DFT results

In2NAs (P3m1), ε_biax = -3% in the (10-10) plane; GGA-PBEsol (remark: doubtful); electron-phonon coupling constant λ 0.278; electron mean free path at 300 K 10.29 nm
CaZn2GaAl (Imm2); r²SCAN; electron-phonon coupling constant λ 0.399; electron mean free path at 300 K 10.58 nm
TaTiN2 (Cmc21), on the lattice of TaWN2; r²SCAN; electron-phonon coupling constant λ 0.567; electron mean free path at 300 K 2.700 nm
AlMoTi2 (Fm-3m); r²SCAN; electron-phonon coupling constant λ 0.417; electron mean free path at 300 K 4.027 nm
Al2Sc6O (Fm-3m); r²SCAN; electron-phonon coupling constant λ 0.574; electron mean free path at 300 K 2.407 nm